Formula & Space group & Case & Method & Remark & Result & experiment \\
\hline
SnGeSi$_2$O$_8$ & P2/m, monoclinic & - & RS-DDH & - & calculated direct band gap 5.281 eV & - \\
NaB$_3$H$_8$ & Pmn2$_1$, orthorhombic & p-type conduction & r2SCAN+SOC & - & highest power factor normalised by the relaxation time at 300 K 14 ×10¹⁰ W/(m K² s); highest power factor normalised by the relaxation time at 600 K 23 ×10¹⁰ W/(m K² s); highest power factor normalised by the relaxation time at 900 K 27 ×10¹⁰ W/(m K² s) & - \\
magnesium aluminate (110) covered by MnGa(001), coincidence cell 2 & - & - & r2SCAN+rVV10 & this method failed a lab check: work of separation & ideal work of separation 1.50 J/m^2 & - \\
C$_2$H$_7$N$_7$O & P2$_1$/c, monoclinic & - & r2SCAN+rVV10 & - & calculated minimum direct band gap 4.49 eV & - \\
C$_6$H$_{12}$MnO$_{14}$P$_2$ & P$\bar{1}$, triclinic & - & r2SCAN+U+rVV10 & - & energy above the hull (EAH) 132 meV atom⁻¹; crystal density 2.18 g/cm³ & - \\
RhCd$_2$Zn$_3$ & P4/mmm, tetragonal & - & PBEsol+DMFT & - & largest screened d-shell local moment in the paramagnetic phase 0.077 Bohr magnetons; instantaneous d-shell moment (maximum over sites) 1.023 Bohr magnetons; quasiparticle mass enhancement factor m*/m$_b$ 1.065 & - \\
Li$_2$Mn(SO$_4$)$_2$(100) surface & P2$_1$/c, monoclinic & top layer O (out of SO), then S (out of SO) and O, from the bulk band edges & HSE06 & - & E$_{vac}$ − E$_{VBM}$ 9.7 eV & - \\
Zn$_2$BeCl$_6$ & C2/c, monoclinic & - & HSE06 & - & calculated minimum direct band gap 6.14 eV; calculated E$_{gap}$ with SO coupling 6.08 eV & - \\
Hg3BeSe4 & P-43m & - & r2SCAN+rVV10 & - & mean atomic volume 25 Å³ per atom & - \\
CuBrCl3 & P-1 & - & r2SCAN+rVV10 & - & plasma energy 0.42 eV; r.m.s. Fermi speed 1.61 ×10⁵ m/s; resistivity–mean free path product (ρλ) 510 ×10⁻¹⁶ Ω m²; lowest plasma frequency ω$_p$ 0.05 eV; largest principal plasma frequency 0.64 eV; ρλ product along the best axis 241 ×10⁻¹⁶ Ω m² & - \\
Ni2Sc2O7 & Fd-3m & Sc vacancy, in equilibrium with the phases into which the crystal would decompose & r2SCAN with HSE06 band edges & - & energy of formation for net charge -3 with the electron chemical potential at the VBM 8.47 eV & - \\
Sr3Bi2Te2S4 & R-3m & at 600 K & r2SCAN+rVV10 & - & cubic-to-harmonic force ratio in percent at classical thermal displacements 28; percent of heat-carrying phonon scattering due to four-phonon processes 17; percentage of lattice thermal conductivity from wave-like tunnelling 16 & - \\
Cs$_2$S$_5$ & P2$_1$2$_1$2$_1$, orthorhombic & - & r2SCAN+rVV10 & - & single-crystal elastic constant C11 24.6 GPa; single-crystal elastic constant C12 8.3 GPa; single-crystal elastic constant C13 9.4 GPa; single-crystal elastic constant C22 32.4 GPa; single-crystal elastic constant C23 7.5 GPa; single-crystal elastic constant C33 22.0 GPa & - \\
BaP$_8$ & P$\bar{1}$, triclinic & - & r2SCAN & - & electron Fröhlich coupling constant 0.512; electron-polaron binding energy E$_b$ 8.3 meV; effective mass of the electron polaron 0.69 m₀; valence-band Fröhlich constant 0.577; binding energy of the hole polaron 9.4 meV; hole polaron effective mass 0.87 m₀ & - \\
MgPt & P4/mmm, tetragonal & - & r2SCAN & - & bulk elastic modulus 138 GPa & - \\
AuSb2Se & Pmmm & - & r2SCAN & - & CIE 1976 lightness 88; a* (CIELAB colour) -2; yellowness (b*) -2; colour coordinate C* (CIELAB) 3 & - \\
Co$_3$Ga$_2$Sn$_2$(103) surface & Immm, orthorhombic & - & r2SCAN & - & surface energy 1.1 J/m^2 & - \\
post-aragonite BaCO$_3$ & - & - & r2SCAN & - & bulk elastic modulus 67 GPa & BaCO3 (witherite, Pnma): bulk modulus 50 GPa (diamond-anvil direct volume measurement) \\
C6H8AgBrN2 & P21/c & - & r2SCAN+rVV10 & - & m*$_{DOS}$,h 6.1 m₀; VB effective density of states at 300 K 3.8e+20 cm⁻³; energy separation between the two highest valence bands 0.00 eV & - \\
melt-quenched amorphous Al$_{0.9}$La$_{0.1}$ & - & - & r2SCAN & a learned potential made the glass; this method failed its lab check & κ$_{total}$ at 300 K 12.7 W/(m·K); electronic thermal conductivity at 300 K 12.1 W/(m·K); vibrational thermal conductivity at 300 K 0.64 W/(m·K) & - \\
Mg$_2$ZrIr & F$\bar{4}$3m, cubic & - & r2SCAN & - & plasma energy 2.89 eV; r.m.s. Fermi speed 2.03 ×10⁵ m/s; resistivity–mean free path product (ρλ) 14.6 ×10⁻¹⁶ Ω m²; current spin polarization -17 % & - \\
Ti$_2$Mo$_2$C$_3$ & R$\bar{3}$m, rhombohedral & - & r2SCAN & - & unit-cell edge length a 3.018 Å; unit cell dimension c 29.44 Å & - \\
BaCaSnBiO$_6$ & F$\bar{4}$3m, cubic & under an applied pressure of 9 GPa & MACE-MPA-0 (machine-learned potential) & - & mean atomic volume 15 Å³ per atom & - \\
La$_3$IrS$_2$ & I4/mmm, tetragonal & - & r2SCAN+rVV10 & - & mean net atomic charge of La from Bader analysis 1.58 e; mean net atomic charge of Ir from Bader analysis -1.83 e; mean net atomic charge of S from Bader analysis -1.46 e & - \\
Co$_2$NiPt$_3$ & Cmmm, orthorhombic & - & r2SCAN & - & site-projected magnetic moment of Ni 0.97 Bohr magnetons & - \\
cubic RbBH4 & F-43m & - & HSEsol & - & elastic modulus C$_{33}$ 33.2 GPa; elastic modulus C$_{44}$ 5.9 GPa; elastic modulus C$_{66}$ 5.9 GPa & - \\
cementite-type Fe$_3$B(210) surface & - & - & r2SCAN & - & WF 3.7 eV & - \\
gallium arsenide (110) covered by palladium(110) & - & - & r2SCAN+rVV10 & this method failed a lab check: work of separation & ideal work of separation 2.94 J/m^2 & - \\
hexagonal Laves phase CaMg$_2$ & - & - & LDA & - & ΔH$_f$ -0.1 eV atom⁻¹ & formation enthalpy -39.3 kJ/mol \\
Cs4RbTl3Ni8Cr12O48 & R3 & - & r2SCAN+U & - & modulus of rigidity (G) 36 GPa; modulus of elasticity 89 GPa & - \\
Ba3PdPt & C2/m & - & r2SCAN & - & imaginary part of the dielectric constant due to interband transitions at 3 eV 6.6; imaginary part of the dielectric constant due to interband transitions at 5 eV 4.0 & - \\
CuC$_8$H$_{16}$S$_4$I & I4, tetragonal & - & r2SCAN+rVV10 & - & in-plane (ab) hole effective mass 33 m₀ & - \\